First-principles data

| formula | symmetry | functional | remark | mixing enthalpy with respect to Cmcm MoSe3 and Cmcm WSe3 [meV atom⁻¹] |
|---|---|---|---|---|
| ordered Mo0.5W0.5Se3 | Amm2 | LDA | doubtful: it includes the strain energy of another functional's geometry | 1.013 |